Computed values

* Cu3Ag (space group C2/m, monoclinic): r2SCAN meta-GGA 3d-projected local density of states at the Fermi level per eV per copper atom 0.092, 4d-projected local density of states at the Fermi level per eV per silver atom 0.051
* NiZnSb (space group F-43m, cubic): r2SCAN meta-GGA 3d-projected local density of states at the Fermi level per eV per nickel atom 0.38, 3d-projected local density of states at the Fermi level per eV per zinc atom 0.014, 5s-projected local density of states at the Fermi level per eV per antimony atom 0.036, 5p-projected local density of states at the Fermi level per eV per antimony atom 0.45
* La7Co2Ag2 (space group Imm2, orthorhombic): r2SCAN meta-GGA 5d-projected local density of states at the Fermi level per eV per lanthanum atom 1.06, 4f-projected local density of states at the Fermi level per eV per lanthanum atom 0.11, 3d-projected local density of states at the Fermi level per eV per cobalt atom 0.54, 4d-projected local density of states at the Fermi level per eV per silver atom 0.040
* Ni6Zn5Ge (space group Cmmm, orthorhombic): r2SCAN meta-GGA 3d-projected local density of states at the Fermi level per eV per nickel atom 0.66, 3d-projected local density of states at the Fermi level per eV per zinc atom 0.011, 4s-projected local density of states at the Fermi level per eV per germanium atom 0.056, 4p-projected local density of states at the Fermi level per eV per germanium atom 0.44
* TiPdGe (space group Pnma, orthorhombic): r2SCAN meta-GGA 3d-projected local density of states at the Fermi level per eV per titanium atom 0.25, 4d-projected local density of states at the Fermi level per eV per palladium atom 0.046, 4s-projected local density of states at the Fermi level per eV per germanium atom 0.001, 4p-projected local density of states at the Fermi level per eV per germanium atom 0.036
* Hf2Zr3NbN6 (space group C2/m, monoclinic): r2SCAN meta-GGA 5d-projected local density of states at the Fermi level per eV per hafnium atom 0.31, 4d-projected local density of states at the Fermi level per eV per zirconium atom 0.55, 4d-projected local density of states at the Fermi level per eV per niobium atom 0.67, 2p-projected local density of states at the Fermi level per eV per nitrogen atom 0.11
* Ba3IrIn3 (space group C2/m, monoclinic): r2SCAN meta-GGA 5d-projected local density of states at the Fermi level per eV per barium atom 0.46, 5d-projected local density of states at the Fermi level per eV per iridium atom 0.50, 5s-projected local density of states at the Fermi level per eV per indium atom 0.040, 5p-projected local density of states at the Fermi level per eV per indium atom 0.63
* Cu2Au3Ga2 (space group C2/m, monoclinic): r2SCAN meta-GGA 3d-projected local density of states at the Fermi level per eV per copper atom 0.10, 5d-projected local density of states at the Fermi level per eV per gold atom 0.080, 4s-projected local density of states at the Fermi level per eV per gallium atom 0.13, 4p-projected local density of states at the Fermi level per eV per gallium atom 0.32